First-principles data

Q: What does r2SCAN give for the (0 1 0) surface plane of Al₂Se₃ (space group Cc) (terminated by AlSe₃ over Al)?
A: The filled surface states above valence top is 0.22 eV and the tensile surface stress averaged over directions is 0.1 N/m.

Q: What does r2SCAN give for the (1 1 1̄) surface plane of Ca₂V₂O₇(O₂) (space group C2/c) (terminated by Ca over 2 O)?
A: The filled surface states above valence top is 0.19 eV, the empty surface states below conduction bottom is 0.24 eV and the tensile surface stress averaged over directions is 0.3 N/m.

Task: estimate the r2SCAN result for the (0001) surface of PbSb2O6-type CaSb2O6 (space group P-31m) (ending in half a plane of Ca over 3 O).
Answer: filled surface states above valence top 0.20 eV and tensile surface stress averaged over directions -1.4 N/m

Q: What does r2SCAN give for the (1 1 0) surface plane of alpha-CaF₂ (terminated by CaF₂ over CaF₂)?
A: The filled surface states above valence top is 0.54 eV and the tensile surface stress averaged over directions is 0.7 N/m.

Task: estimate the r2SCAN result for the (100) surface of Ba2TaO5 (space group Pnma) (ending in BaO2 over O, Ta and Ba).
Answer: filled surface states above valence top 0.32 eV and tensile surface stress averaged over directions 0.4 N/m

Q: What does r2SCAN+U give for the (1 1 1) surface plane of Sr₂FeNbO₆ (space group Fm3̄m) (terminated by a half-occupied layer of Fe over SrO₃)?
A: The filled surface states above valence top is 0.41 eV, the empty surface states below conduction bottom is 0.84 eV and the tensile surface stress averaged over directions is -1.0 N/m.

Task: estimate the r2SCAN+rVV10 result for the (101̄4) surface plane of Ba₂SeS (space group R3̄m) (terminated by Ba₂SeS over Ba₂SeS).
Answer: filled surface states above valence top 0.16 eV and tensile surface stress averaged over directions 0.7 N/m

Q: What does r2SCAN give for the (10-10) surface of 2H-AgInO2 (space group P63/mmc) (ending in AgO2 over 2 In)?
A: The filled surface states above valence top is 0.22 eV and the tensile surface stress averaged over directions is 1.1 N/m.